At the HSE06 level, CoSb2O4 [P42/mbc] shows a net magnetic moment of 3.00 μB per formula unit.
At the r²SCAN level, MnTi₁₅C₁₃ [R3m] shows a magnetic moment of 0.00 μB per formula unit.